1. ordered In₀.₄Sc₀.₆N [R3̄m, No. 166]: PBEsol unit cell volume (hexagonal axes) 352.2 Å³, number of atoms in the cell 30
2. CdSnGeAsP [P1, No. 1]: r2SCAN unit cell volume 260.7 Å³, number of atoms in the cell 10, volume per atom 26.07 Å³
3. ZnSnAsSb [R3m]: PBEsol volume of the unit cell (hexagonal axes) 332.7 Å³, number of formula units Z 3, volume per atom 27.72 Å³
4. TiSn4S4Se6 [P3m1]: rev-vdW-DF2 unit cell volume 362.8 Å³, number of atoms in the cell 15, volume per atom 24.18 Å³